Within r2SCAN+rVV10, Al4Ba5Bi5 (P4nc) is found to have a unit cell volume (28 atoms) of 966.3 Å³. Within r2SCAN, CaGa2N3PSi (Cm) is found to have a unit cell volume (Z = 2) of 221.4 Å³. AlCdHfPd (F-43m) was studied in HSE06, where its unit cell volume equals 283.7 Å³ and its number of formula units Z equals 4. Within r2SCAN+rVV10, AlAsBe2GaSbTe2 (R3m) is found to have a unit cell volume (hexagonal axes) of 577.9 Å³ and a number of atoms in the cell of 24. Within PET-OMat-S (machine-learned potential), CuSn4 (P3121) is found to have a unit cell volume of 376.2 Å³ and a number of formula units Z of 3. HgMgS2 (P-4m2) was studied in LDA, where its unit cell volume (4 atoms) equals 92.57 Å³. scandium borate (ScBO3) (C2/c) was studied in r2SCAN, where its unit cell volume equals 568.8 Å³ and its number of formula units Z equals 12. Ba3Ti2O7 (Fmm2) was studied in rigid-ion Morse (force field) (remark: doubtful), where its unit cell volume equals 685.6 Å³ and its number of atoms in the cell equals 48. Within PET-OMat-S (machine-learned potential), Ag5Al2 (I4/mmm) is found to have a unit cell volume (Z = 2) of 238.4 Å³ and a volume per atom of 17.03 Å³. Within PBEsol, Cd4SSe2Te (R3m) is found to have a unit cell volume (hexagonal axes) of 687.6 Å³ and a number of formula units Z of 3. Nb2Sc (P-3m1) was studied in r2SCAN, where its unit cell volume (Z = 1) equals 58.44 Å³ and its volume per atom equals 19.48 Å³. O4TiW (Cmmm) was studied in PBEsol, where its unit cell volume (Z = 2) equals 129.2 Å³.